Within r2SCAN+rVV10, tetragonal YSi2(001)/tetragonal SnO(001) (remark: this method failed a lab check: work of separation) is found to have a work of separation of 1.00 J/m².
KAsP2O8 in P-3 was studied in DFT (r2SCAN), where its electrons per atom (filled shells, P 3p) equals 1.1, its band centre from the valence band top (filled shells, P 3p) equals -5.27 eV, its electrons per atom (filled shells, O 2p) equals 4.9 and its band centre from the valence band top (filled shells, O 2p) equals -2.84 eV.
Hf2S in P63/mmc (-2.4% biaxial strain in the (10-10) plane) was studied in HSE12s+SOC, where its volume equals 19 Å³/atom.
ordered HfIrCoGa0.5Al0.5 in P-4m2 was studied in SCAN (remark: doubtful: it includes the strain energy of another functional's geometry), where its formation energy equals -0.9 eV/atom.
Sc4RhPd3 in P4/mmm was studied in DFT (r2SCAN), where its bulk modulus equals 128 GPa.
MgBe2TeO6 in C2/c was studied in DFT (r2SCAN), where its mean Bader basin volume (Mg) equals 4.7 Å³, its mean Bader basin volume (Be) equals 1.4 Å³, its mean Bader basin volume (Te) equals 8.7 Å³ and its mean Bader basin volume (O) equals 14.2 Å³.
Within HISS, Ni3Sb in I4/mmm (remark: doubtful: it relaxed to a cell whose proportions differ from the given one's by over 8%) is found to have a calculated band gap of 0.0 eV.
Pt2AlCrO8 in Immm was studied in DFT (r2SCAN), where its formation energy equals -1.5 eV/atom.
Within r2SCAN with spin–orbit coupling, hole carriers in NbSiSb in P4/nmm (remark: The undoped crystal's own electrons and holes change the coefficient by 10 μV/K or more up to 10²¹ per cm³ at 300 K, up to 10²¹ at 600 K and up to 10²¹ at 900 K, and the second set's often at heavier doping and lower temperature too. Those values, of which some even have their sign reversed, hang on the overlap, and on giving electrons and holes the same relaxation time. HSE06 gives these bands no gap) is found to have a Seebeck coefficient at 600 K (doping 1e+18 per cm³) of -9 μV/K, a Seebeck coefficient at 600 K (doping 1e+19 per cm³) of -9 μV/K, a Seebeck coefficient at 600 K (doping 1e+20 per cm³) of -8 μV/K and a Seebeck coefficient at 600 K (doping 1e+21 per cm³) of 3 μV/K.
ScRu3Ga2 in P-3m1 was studied in DFT (r2SCAN), where its electrons per atom (filled shells, Ga 4p) equals 2.1 and its band centre from the Fermi level (filled shells, Ga 4p) equals -3.17 eV.
Within DFT-LDA, Ca2CdO3 in Immm is found to have a shear modulus (Hill average) of 71.71 GPa, a Young's modulus (Hill average) of 182.3 GPa, a Poisson's ratio (Hill average) of 0.271, a longitudinal speed of sound in a polycrystal of 6.673 km/s and a transverse speed of sound in a polycrystal of 3.740 km/s.
Sn-119 Moessbauer spectrometry of PbEu2SnTe4 in P4/mmm was studied in r2SCAN+rVV10, where its isomer shift against CaSnO3 or SnO2 (Sn) equals 3.60 mm/s, its quadrupole splitting (Sn) equals -0.09 mm/s, its field gradient Vzz (Sn) equals 1.08 ×10²¹ V/m² and its field gradient's asymmetry (Sn) equals 0.06.
Within hybrid DFT (HSE06), Pt impurity on the Ti site at the interface between C54-phase TiSi2(311) and Si(111) (1.3×10¹⁴ cm⁻²) (remark: another sort of site lies lower; an idealized interface; the same calculation in r2SCAN failed its lab check) is found to have an electron barrier of 0.45 eV and a hole barrier of 0.70 eV.
Within r2SCAN+rVV10 with HSE06 band edges, a Sb substitutional on Sn (Sb(Sn)) in ilmenite-type TiSnO3 (Δμ at the growth limit of lowest defect ΔHf) (remark: further charges may be stable) is found to have a formation energy with Fermi level at valence band top (charge 0) of 1.45 eV.
Within DFT (r2SCAN), anti-ThCr2Si2-type Ho2BiO2 is found to have a shear modulus of 37.9 GPa, a Young's modulus of 98.2 GPa, a Poisson ratio of 0.29, a density of 9.61 g/cm³, a hydrostatic bulk modulus of 78.1 GPa and a universal anisotropy index of 1.0.
Y2Mn2C3 in C2/m was studied in DFT (r2SCAN), where its resistivity times mean free path along worst axis equals 54.8 ×10⁻¹⁶ Ω m².